## tetragonal Mn₂ZrS₄ (space group P4₁22)
DFT-r2SCAN results
site moments (Zr): -0.04 μB

## monoclinic CoNi₆Rh₂ (space group C2/m)
DFT-r2SCAN results
site moments (Co): 2.08 μB
site moments (Rh): 0.69 μB

## monoclinic UTiF₇ (space group P2₁)
r²SCAN+U results
site moments (U): 1.70 μB
site moments (Ti): 0.69 μB

## Cs4OsH6 (space group Im-3m)
r²SCAN+rVV10 results
site moments (Os): 0.20 μB

## K3EuGe3O8(OH)2 (space group Pnma)
DFT-r2SCAN results
site moments (Eu): 5.91 μB

## trigonal TiTaFe₄ (space group P-3m1)
DFT-r2SCAN results
site moments (Ti): -0.97 μB
site moments (Ta): -0.32 μB

## orthorhombic CsEuZnO₃ (space group Cmcm)
DFT-r2SCAN results
site moments (Eu): 6.00 μB

## monoclinic C₁₂H₉Cl₂CuN₃S (space group Cc)
r²SCAN+rVV10 results
site moments (Cu): 0.58 μB